At the DFT (r2SCAN) level, SrGaAlS4 (space group P4/nbm) shows an electron DOS mass m$_{de}$ of 0.43 m0, a conduction band effective density of states N$_c$ at 300 K of 7e+18 cm^-3, an energy difference between the first and second conduction bands of 1.92 eV, a hole effective mass of 1.0 m0, an effective hole mass for density of states calculations of 3.8 m0 and a N$_v$ at 300 K of 1.8e+20 cm^-3.
At the r2SCAN+rVV10 level, K3AtBr2 (space group P-3m1) shows an electron DOS mass m$_{de}$ of 0.34 m0, a conduction band effective density of states N$_c$ at 300 K of 5e+18 cm^-3, an energy difference between the first and second conduction bands of 1.35 eV, a hole effective mass of 2.2 m0, an effective hole mass for density of states calculations of 4.7 m0 and a N$_v$ at 300 K of 2.5e+20 cm^-3.